{"compound": "Nd3Co11B4", "space_group": "P6/mmm", "method": "r²SCAN", "net moment without 4f moments [μB per formula unit]": 9.93, "magnetisation without 4f moments [T]": 0.53}